When W4Ir5Ga (P4/mmm) is calculated with DFT (r2SCAN), the DOS at the Fermi level (SOC included) is 0.36 per eV per atom.
When HfZrCo (Ima2, No. 46) is calculated with DFT (r2SCAN), the DOS at the Fermi level (SOC included) is 0.76 per eV per atom and the cohesive energy E<sub>c</sub> including the spin-orbit interaction is 5.60 eV atom⁻¹.
We ran DFT (r2SCAN) on Mg<sub>2</sub>Rh<sub>3</sub>Sn<sub>2</sub> (R-3m, No. 166) and found that its DOS at the Fermi level (SOC included) is 0.58 per eV per atom.
We ran r²SCAN+rVV10 on Ge<sub>2</sub>AsTe<sub>6</sub> (C2/c, No. 15) and found that its DOS at the Fermi level (SOC included) is 0.41 per eV per atom.
We ran DFT (r2SCAN) on Ti<sub>3</sub>Ta<sub>4</sub>W<sub>2</sub> (P-1, No. 2) and found that its DOS at the Fermi level (SOC included) is 1.11 per eV per atom and its cohesive energy E<sub>c</sub> including the spin-orbit interaction is 6.58 eV atom⁻¹.
When BaYMg2Au4 (R-3m) is calculated with DFT (r2SCAN), the DOS at the Fermi level (SOC included) is 0.43 per eV per atom.
We ran DFT (r2SCAN) on Pd<sub>2</sub>Pt<sub>5</sub>Cu (I4/mmm, No. 139) and found that its DOS at the Fermi level (SOC included) is 1.04 per eV per atom.
We ran DFT (r2SCAN) on PtAgAu2 (Cm) and found that its DOS at the Fermi level (SOC included) is 0.38 per eV per atom.
When Ba<sub>3</sub>Ta<sub>2</sub>S<sub>7</sub> (I4/mmm, No. 139) is calculated with r²SCAN+rVV10, the DOS at the Fermi level (SOC included) is 0.21 per eV per atom.
When Pt<sub>2</sub>Te (Cmcm, No. 63) is calculated with r²SCAN+rVV10, the DOS at the Fermi level (SOC included) is 0.72 per eV per atom.
We ran r²SCAN+rVV10 on BaCuSb (P-6m2, No. 187) and found that its DOS at the Fermi level (SOC included) is 0.09 per eV per atom.
When WPd6Cu (P4/mmm) is calculated with DFT (r2SCAN), the DOS at the Fermi level (SOC included) is 0.42 per eV per atom.
We ran DFT (r2SCAN) on Pd<sub>2</sub>Pt<sub>4</sub>Sb (P1, No. 1) and found that its DOS at the Fermi level (SOC included) is 0.68 per eV per atom.
When HfRuPt2 (P4/mmm) is calculated with DFT (r2SCAN), the DOS at the Fermi level (SOC included) is 0.58 per eV per atom and the cohesive energy E<sub>c</sub> including the spin-orbit interaction is 6.47 eV atom⁻¹.
We ran DFT (r2SCAN) on Sr<sub>3</sub>Au<sub>6</sub>Ge<sub>2</sub>Si (P-3m1, No. 164) and found that its DOS at the Fermi level (SOC included) is 0.37 per eV per atom.
We ran DFT (r2SCAN) on BaCo<sub>2</sub>Sn<sub>8</sub> (Cccm, No. 66) and found that its DOS at the Fermi level (SOC included) is 0.43 per eV per atom.
We ran r²SCAN+rVV10 on LiCuUTe3 (P21/m) and found that its DOS at the Fermi level (SOC included) is 0.25 per eV per atom.
We ran r²SCAN+rVV10 on Y<sub>6</sub>Sn<sub>2</sub>TeSe<sub>3</sub> (C2/m, No. 12) and found that its DOS at the Fermi level (SOC included) is 0.30 per eV per atom.
When Y2IrPtAl4 (Amm2) is calculated with DFT (r2SCAN), the DOS at the Fermi level (SOC included) is 0.52 per eV per atom and the cohesive energy E<sub>c</sub> including the spin-orbit interaction is 5.26 eV atom⁻¹.
We ran r²SCAN+rVV10 on Sn2Sb2Te5 (P-3m1) and found that its DOS at the Fermi level (SOC included) is 0.003 per eV per atom.
When Sc<sub>4</sub>AuZn<sub>3</sub> (P4/mmm, No. 123) is calculated with DFT (r2SCAN), the DOS at the Fermi level (SOC included) is 0.56 per eV per atom.
We ran DFT (r2SCAN) on VRh<sub>4</sub>Pt<sub>4</sub> (I4/mmm, No. 139) and found that its DOS at the Fermi level (SOC included) is 0.76 per eV per atom and its cohesive energy E<sub>c</sub> including the spin-orbit interaction is 5.44 eV atom⁻¹.
When ScCo<sub>4</sub>Sn<sub>6</sub> (I-42m, No. 121) is calculated with DFT (r2SCAN), the DOS at the Fermi level (SOC included) is 0.42 per eV per atom.
We ran DFT (r2SCAN) on Ba<sub>4</sub>SrIr<sub>3</sub>O<sub>12</sub> (C2/m, No. 12) and found that its DOS at the Fermi level (SOC included) is 0.45 per eV per atom.
We ran DFT (r2SCAN) on CaMg<sub>3</sub>Pt (P2<sub>1</sub>/m, No. 11) and found that its DOS at the Fermi level (SOC included) is 0.45 per eV per atom and its cohesive energy E<sub>c</sub> including the spin-orbit interaction is 2.94 eV atom⁻¹.
When Mg<sub>2</sub>IrAl (P6<sub>3</sub>/mmc, No. 194) is calculated with DFT (r2SCAN), the DOS at the Fermi level (SOC included) is 0.50 per eV per atom and the cohesive energy E<sub>c</sub> including the spin-orbit interaction is 3.91 eV atom⁻¹.
When CuAu<sub>5</sub>Zn<sub>8</sub> (I-4, No. 82) is calculated with DFT (r2SCAN), the DOS at the Fermi level (SOC included) is 0.29 per eV per atom.
We ran DFT (r2SCAN) on Sr<sub>2</sub>Ir<sub>2</sub>In<sub>3</sub> (C2/m, No. 12) and found that its DOS at the Fermi level (SOC included) is 0.40 per eV per atom.
When Bi<sub>3</sub>AmRu<sub>4</sub>O<sub>14</sub> (R-3m, No. 166) is calculated with DFT (r2SCAN), the DOS at the Fermi level (SOC included) is 0.29 per eV per atom.
We ran DFT (r2SCAN) on SmAuAs<sub>2</sub> (Cmce, No. 64) and found that its DOS at the Fermi level (SOC included) is 0.15 per eV per atom.
When Pd<sub>3</sub>Tl<sub>2</sub>Se<sub>2</sub> (R-3m, No. 166) is calculated with DFT (r2SCAN), the DOS at the Fermi level (SOC included) is 0.47 per eV per atom.
When Au<sub>8</sub>Zn<sub>3</sub>Al<sub>2</sub> (Cmmm, No. 65) is calculated with DFT (r2SCAN), the DOS at the Fermi level (SOC included) is 0.31 per eV per atom.